Computed values

Sc5As4Te (space group Immm) by r2SCAN meta-GGA -> volume-normalised absorption cross-section of a small spherical particle in water over 400–700 nm 11 μm²/μm³, volume-normalised absorption cross-section of a small spherical particle in water over 700–1350 nm 5.2 μm²/μm³
Y2Ir4CuGe3 (space group P-4m2) by r2SCAN meta-GGA -> volume-normalised absorption cross-section of a small spherical particle in water over 400–700 nm 16 μm²/μm³, volume-normalised absorption cross-section of a small spherical particle in water over 700–1350 nm 5.0 μm²/μm³
Au3Ga2Al (space group Pmmn) by r2SCAN meta-GGA -> volume-normalised absorption cross-section of a small spherical particle in water over 400–700 nm 9.2 μm²/μm³, volume-normalised absorption cross-section of a small spherical particle in water over 700–1350 nm 3.6 μm²/μm³
CaAu5Zn (space group I-4m2) by r2SCAN meta-GGA -> volume-normalised absorption cross-section of a small spherical particle in water over 400–700 nm 26 μm²/μm³, volume-normalised absorption cross-section of a small spherical particle in water over 700–1350 nm 4.0 μm²/μm³
HfTi2N3 (space group Immm) by r2SCAN meta-GGA -> volume-normalised absorption cross-section of a small spherical particle in water over 400–700 nm 47 μm²/μm³, volume-normalised absorption cross-section of a small spherical particle in water over 700–1350 nm 1.8 μm²/μm³
Ca4MgGa3 (space group P4/mmm) by r2SCAN meta-GGA -> volume-normalised absorption cross-section of a small spherical particle in water over 400–700 nm 22 μm²/μm³, volume-normalised absorption cross-section of a small spherical particle in water over 700–1350 nm 7.1 μm²/μm³
Au5Al (space group Cmmm) by r2SCAN meta-GGA -> volume-normalised absorption cross-section of a small spherical particle in water over 400–700 nm 26 μm²/μm³, volume-normalised absorption cross-section of a small spherical particle in water over 700–1350 nm 1.8 μm²/μm³
Pt6Cu5Si (space group Cmmm) by r2SCAN meta-GGA -> volume-normalised absorption cross-section of a small spherical particle in water over 400–700 nm 16 μm²/μm³, volume-normalised absorption cross-section of a small spherical particle in water over 700–1350 nm 5.1 μm²/μm³